Calculated properties

AgLi2CuS2 (P-6m2) / SevenNet-0 (machine-learned potential) / unit cell volume (6 atoms): 102.2 Å³
TaWSe2Te2 (P-6m2) / optB88-vdW / unit cell volume (Z = 1): 149.3 Å³